DFT results

We ran GW (G₀W₀@PBE) on CuPt-ordered Ga0.5Al0.5As (space group No. 160) and found that its calculated E_g^dir is 1.492 eV.

When trigonal H2Sb2ZrO6 (space group No. 164) is calculated with HSE, the calculated E_g^dir is 4.979 eV.

When 6H-RbMgF3 (+1.2% (0001) biaxial strain) is calculated with PBE0@PBE, the calculated E_g^dir is 9.908 eV.

We ran GW (G₀W₀@PBE) on Si (under 1.5 GPa pressure) and found that its calculated E_g^dir is 3.187 eV. As measured, Si (Fd-3m) at ambient pressure has a smallest direct gap of 3.48 eV.